Computed values

compound & symmetry & method & unit-cell volume (Z = 1) [Å³] \\
\hline
Sn4GeC3 & P-43m & PET-OMAD-S (machine-learned potential) & 149.8 \\